Simulation summary

Compound & Space group & Functional & Result \\
\hline
rhombohedral Hf$_8$C$_5$ & R-3m & PBEsol & cell volume V (hexagonal axes) 581.7 Å³; number of atoms in the cell 39 \\
cubic Cs$_2$ClBr & Fm-3m & WC & cell volume V 568.8 Å³; number of formula units Z 4 \\
monoclinic La$_2$InSbTe$_6$ & Cm & LDA & volume of the conventional unit cell 698.6 Å³; number of formula units Z 2 \\
cubic Cd$_3$ZnS$_4$ & P-43m & r2SCAN & unit cell volume 190.4 Å³; number of formula units Z 1 \\
trigonal ordered Cd$_{0.5}$Zn$_{0.5}$S & P3m1 & SevenNet-l3i5+D3(BJ) (machine-learned potential) & unit cell volume (12 atoms) 267.2 Å³; volume per atom 22.26 Å³ \\
BC8 Sn & - & r2SCAN & unit cell volume 514.5 Å³; number of atoms in the cell 16 \\
monoclinic La$_4$Rh$_2$Cu & Cm & r2SCAN & volume of the conventional unit cell 770.8 Å³; number of atoms in the cell 28; volume per atom 27.53 Å³ \\
Cs2AgCeBr6 & Fm-3m & r2SCAN & unit cell volume (Z = 4) 1506 Å³ \\
monoclinic ZrTi$_4$Ir & C2/m & PBEsol & unit cell volume 199.7 Å³; number of atoms in the cell 12 \\
orthorhombic BaCu$_3$O$_4$ & Cmmm & r2SCAN & volume of the unit cell 239.0 Å³; number of atoms in the cell 16 \\
rhombohedral Y$_2$Ni$_3$Ge & R-3m & r2SCAN & volume of the unit cell (hexagonal axes) 286.2 Å³; number of atoms in the cell 18 \\
orthorhombic AgMgGaSe$_3$ & C222$_1$ & r2SCAN+rVV10 & conventional cell volume (24 atoms) 598.8 Å³ \\
cubic SnO$_2$ & Fd-3m & rigid-ion Morse (force field) & unit cell volume 695.5 Å³; number of formula units Z 8; volume per atom 28.98 Å³ \\
trigonal Sn$_3$Ge$_5$ & P3m1 & PBEsol & unit cell volume 216.9 Å³; number of formula units Z 1 \\
rhombohedral ordered SnS$_{0.5}$Te$_{0.5}$ & R-3m & PET-OMAD-S (machine-learned potential) & unit cell volume (hexagonal axes, 12 atoms) 325.6 Å³; volume per atom 27.14 Å³ \\
Ba4Pu3MoO12 & P-1 & r2SCAN+U & volume of the unit cell (Z = 1) 323.6 Å³ \\